Rh2S3 (R-3c) was studied in DFT-r2SCAN, where its electronic permittivity equals 20.2, its ionic permittivity equals 0.91, its refractive index equals 4.49, its birefringence equals 0.125, its reflectance below the gap equals 0.404 and its electronic polarisability equals 16.9 Å³ per formula unit.
Si0.826C0.174:H glass (8 at.% H, 2.123 g/cc) was studied in r²SCAN with HSE06's shift (remark: a learned potential made the glass; this method failed a lab check: refractive index), where its refractive index at 633 nm equals 3.667.
Within DFT-r2SCAN, orthorhombic Ta5Ru6Ge (Immm, orthorhombic) is found to have an interband ε2 (3 eV) of 27 and an interband ε2 (5 eV) of 17.
hexagonal CaB2O4 (P63, hexagonal) was studied in DFT (LDA), where its density equals 3.46 g/cm³. Measurements on CaB2O4 (II, Pccn) find a density of 2.885 g/cm³ (high-pressure form).